DFT results

Compound, Symmetry, System, Method, Remark, Result
Zn3Au2, Fdd2, -, DFT (r2SCAN), -, DOS(E_F) 0.22 per eV per atom
PdY2Ca, P4/mmm, "neutral palladium monovacancy, supercell of 32 atoms", hybrid DFT (HSE06), -, "near-Fermi-level density of states (DOS, window half-width ≈ 0.4 eV) 0.773 states/eV per atom"
ordered MoSe1.5S0.5 (0001), P-6m2, "terminated by Se over Mo, Se, Se, Mo, Se and S, from the bulk band edges", hybrid DFT (HSE06), -, E_vac − E_CBM 4.72 eV
TlCaRhI6, P312, -, PET-MAD-S 1.6 (machine-learned potential), -, G_Hill 4.90 GPa; aggregate Young's modulus Y (VRH) 13.08 GPa; C11 25.68 GPa; C12 15.43 GPa; C13 9.53 GPa; C33 12.24 GPa
Pt2MoGeSi2, Pmc2_1, -, DFT (r2SCAN), -, 4d orbital population per Mo atom (occupied states) 5.6; DOS-weighted average of E − E_F over occupied Mo 4d states -2.95 eV; 5d orbital population per Pt atom (occupied states) 8.9; DOS-weighted average of E − E_F over occupied Pt 5d states -4.61 eV; 4s orbital population per Ge atom (occupied states) 1.4; DOS-weighted average of E − E_F over occupied Ge 4s states -9.64 eV
PaMg2K3O6, C2/m, -, r2SCAN+SOC, -, spin splitting of the valence band 0.00 meV; spin-splitting parameter α of the valence band 0.00 eV Å; conduction-band spin splitting 0.00 meV; coefficient α of the linear-in-k spin splitting in the conduction band 0.00 eV Å
Zn2Ni4Ti3Hf3, I4/mmm, -, DFT (PBEsol), -, computed electronic band gap 0.00 eV
Ag0.5K0.5TaO3/Bi0.5La0.5GaO3 heterojunction grown on Ag0.5K0.5TaO3(001), -, -, a dielectric-dependent hybrid+SOC, this method failed a lab check: barrier for electrons, conduction band offset ΔE_c (positive if lower in Ag0.5K0.5TaO3) 1.027 eV
Ni4W, C2/m, -, HISS, doubtful: it relaxed to a cell whose proportions differ from the given one's by over 8%, "near-Fermi-level density of states (DOS, window half-width ≈ 0.4 eV) 0.356 states/eV per atom; spin polarization near the Fermi level -7.00 %; max. atomic spin moment m_s 0.975 Bohr magnetons"
Pt2Pd4Ca, I4/mmm, -, DFT (r2SCAN), -, reflectivity for light of wavelength 450 nm 53 %; reflectivity for light of wavelength 550 nm 56 %; reflectivity for light of wavelength 633 nm 61 %; reflectivity for light of wavelength 650 nm 62 %
Al2GaPSb2, P3m1, +1.2% (0001) biaxial strain, DFT (r2SCAN), -, cell volume per atom 26.9 A^3/atom
PdFeBr7, Pc, -, r2SCAN+U+rVV10, -, NN Fe–Br separation 2.32 Å; NN Pd–Br separation 2.40 Å
ThTlNaCl6, P-31c, -, r2SCAN shifted to the HSE06 gap+SOC, -, "E_onset (direct absorption, α = 1/μm) 5.47 eV; computed offset of the absorption onset above the band gap 0.39 eV; E_onset (direct absorption, α = 10/μm) 5.72 eV; optical absorption coefficient for vertical transitions at a wavelength of 589 nm 0.00 per μm; ideal solar cell efficiency for a 0.5 μm thick absorber with direct absorption only 0.0 %"
Ba3Mo2O18P4, P-1, -, r2SCAN+U, -, opposite-spin valence band edge below the VBM 1.06 eV; absolute difference between majority- and minority-spin CBM energies 0.60 eV
Zn4Ni15Ta, P4/mmm, -, DFT (r2SCAN), -, Ta 5d partial density of states at the Fermi level per eV per Ta atom 0.27; Ni 3d partial density of states at the Fermi level per eV per Ni atom 0.58; Zn 3d partial density of states at the Fermi level per eV per Zn atom 0.018
Pt3Ta2Se8, Pbam, "native tantalum interstitial, in the growth limit that most favours this defect", r2SCAN with HSE06 band edges, further charges may be stable, energy of formation for net charge +3 with the electron chemical potential at the VBM 2.30 eV